Simulation summary

crystal, space group, method, bulk modulus [GPa]
rhombohedral CoIr4, "R-3m, No. 166", r2SCAN meta-GGA, 337
HfZrPd2, Pmmm, HSE06 hybrid DFT, 145
orthorhombic TiVTaC3, "Imm2, No. 44", SevenNet-l3i5 (machine-learned potential), 299
orthorhombic In3GaAs2Bi2, "Pmm2, No. 25", DFT (PBEsol), 45